Compound  Symmetry  Case  Functional  Net magnetic moment [μB per atom]
tetragonal Ag2PtMn  #123  at p = 2.5 GPa  optB88-vdW  1.17